HSE06 with spin-orbit coupling where it matters, averaged at 300 K, over all directions predicts that ZnAlAsSe (space group Pmm2, orthorhombic) has an average hole effective mass (HSE06) of 0.38 m0.
HSE06 with spin-orbit coupling where it matters, averaged at 300 K gives Zn4In2As3I5 (space group Cmm2, orthorhombic) an average hole effective mass (HSE06) of 0.70 m0.